Computed values

1. Br6RbSc2 (C2/m): r2SCAN+rVV10 magnetization M 0.00 μB per atom
2. HfTa7Ge8As7Se (P4mm): r2SCAN magnetization M 0.00 μB per atom
3. C6H16CoN10O8 (P-1), +1.2% biaxial strain parallel to (001): r2SCAN0 magnetization M 0.07 μB per atom
4. BMn5Si3 (P-62m): r2SCAN magnetization M 1.39 μB per atom
5. Ba2CrF6 (Cmce): r2SCAN+U magnetization M 0.44 μB per atom
6. AlAuS2 (R-3m): r2SCAN+rVV10 magnetization M 0.00 μB per atom
7. CoO2Pt (R-3m): r2SCAN magnetization M 0.00 μB per atom
8. CCrHfN (I-4m2): PBEsol (remark: doubtful: it relaxed to a cell whose proportions differ from the given one's by over 8%) magnetization M 0.55 μB per atom